Simulation summary

orthorhombic AgBHg2S4 (Pmn21), P-for-S substitution (P_S); the study of a defect (r²SCAN, along one configuration coordinate); HR factor of the defect 9.3; width of the acceptor-related luminescence band at room temperature 0.31 eV